DFT results

LuCr4Al8 [I4/mmm] by DFT (r2SCAN) -> mean-field transition temperature TMF 2770 K, Weiss temperature -1530 K, magnon band width 602 meV
Sc2PtAl3 [P6_3/mmc] by DFT (r2SCAN) -> mean-field transition temperature TMF 273 K, Weiss temperature 273 K, magnon band width 490 meV